r²SCAN gives SrCa2YPd (space group P4/mmm) a plasma frequency of 2.63 eV, a rms Fermi velocity of 4.07 ×10⁵ m/s, a resistivity times mean free path of 30.9 ×10⁻¹⁶ Ω m², a lowest plasma frequency of 2.36 eV, a highest plasma frequency of 3.09 eV and a resistivity times mean free path along best axis of 22.2 ×10⁻¹⁶ Ω m².
GGA-PBEsol gives ordered K0.5Na0.5Mg0.25Zn0.75P (space group Fmm2) (+1% uniaxial strain along [100]) a lowest optical phonon at the zone centre (negative if imaginary) of 95.46 cm⁻¹.
r²SCAN gives Rb3AcTa2O8 (space group P-3m1) an electron mass (in the ab plane) of 0.46 m_e and an electron mass (along c) of 0.59 m_e.
HSE06 predicts that Be on Y's site in amorphous Y2O3 (remark: this method failed its lab check; a learned potential made the glass) has a standard deviation over sites of the transition level above valence band (0/-1) of 0.19 eV.
LDA predicts that Hf5In (space group P4/mmm) (on the lattice of Nb5In) has a theoretical band gap of 0.00 eV.
MACE-MPA-0 (machine-learned potential) gives Ca3Zn (space group P-6m2) a lowest optical phonon at the zone centre (negative if imaginary) of 56.29 cm⁻¹.
r2SCAN+rVV10 gives KNaCl2 (space group R-3m) an energy of formation of -2.20 eV per atom.
r²SCAN gives Ag2Au3In (space group Cmmm) an interband ε2 (0.5 eV) of 88, an interband ε2 (0.75 eV) of 33, an interband ε2 (1 eV) of 19, an interband ε2 (1.25 eV) of 10, an interband ε2 (1.5 eV) of 7.0 and an interband ε2 (2 eV) of 8.6.